Simulation summary

Formula & Space group & Theory & Remark & Result \\
\hline
ordered AlSb0.5P0.5 & #115 & r²SCAN+rVV10 & - & energy above the convex hull 75 meV per atom; E_coh 3.87 eV per atom; ρ 3.50 g cm⁻³; formation enthalpy with spin-orbit coupling -0.408 eV per atom \\
CsCuAuBr6 & P1 & r²SCAN+rVV10 & - & energy above the convex hull 64 meV per atom; E_coh 2.62 eV per atom; ρ 4.97 g cm⁻³; formation enthalpy with spin-orbit coupling -0.664 eV per atom \\
K3Ca2NpO6 & #12 & r²SCAN+U & - & energy above the convex hull 0.0 meV per atom; ρ 4.58 g cm⁻³ \\
FeP4O12 & P-1 & r²SCAN+U & - & energy above the convex hull 87 meV per atom; ρ 2.64 g cm⁻³ \\
YBiO4 & P2/c & r²SCAN & - & energy above the convex hull 0.0 meV per atom; E_coh 5.17 eV per atom; ρ 7.62 g cm⁻³; formation enthalpy with spin-orbit coupling -2.134 eV per atom \\
K5H3Cl2 & C2/m & r²SCAN+rVV10 & - & energy above the convex hull 21 meV per atom; E_coh 2.50 eV per atom; ρ 1.75 g cm⁻³ \\
NdSeCl & #62 & r²SCAN+rVV10 & 4f levels left out & energy above the convex hull 35 meV per atom; ρ 5.01 g cm⁻³ \\
LiCaUN3 & #11 & r²SCAN & - & energy above the convex hull 73 meV per atom; E_coh 5.22 eV per atom; ρ 6.25 g cm⁻³; formation enthalpy with spin-orbit coupling -1.341 eV per atom \\
Tl2DyScS4 & #10 & r²SCAN & 4f levels left out & energy above the convex hull 12 meV per atom; ρ 6.25 g cm⁻³; formation enthalpy with spin-orbit coupling -1.619 eV per atom \\
Ba2MnPdO6 & #166 & r²SCAN+U & - & energy above the convex hull 52 meV per atom; ρ 6.61 g cm⁻³ \\
MgPtF6 & #12 & r²SCAN+rVV10 & - & energy above the convex hull 51 meV per atom; E_coh 4.05 eV per atom; ρ 5.68 g cm⁻³; formation enthalpy with spin-orbit coupling -2.414 eV per atom \\
Tl2InBr5 & #107 & r²SCAN+rVV10 & - & energy above the convex hull 76 meV per atom; E_coh 2.77 eV per atom; ρ 5.23 g cm⁻³; formation enthalpy with spin-orbit coupling -0.874 eV per atom \\
CaTi11O20 & #2 & r²SCAN+U & - & energy above the convex hull 19 meV per atom; ρ 4.13 g cm⁻³ \\
SrPbHgO2Cl2 & #8 & r²SCAN & - & energy above the convex hull 0.0 meV per atom; E_coh 3.67 eV per atom; ρ 6.43 g cm⁻³; formation enthalpy with spin-orbit coupling -1.720 eV per atom \\
RbPbGaSe3 & #63 & r²SCAN+rVV10 & - & energy above the convex hull 74 meV per atom; E_coh 3.43 eV per atom; ρ 5.39 g cm⁻³; formation enthalpy with spin-orbit coupling -0.875 eV per atom \\
C6H6F4N2O3 & P21 & r²SCAN+rVV10 & - & energy above the convex hull 202 meV per atom; E_coh 4.74 eV per atom; ρ 1.90 g cm⁻³ \\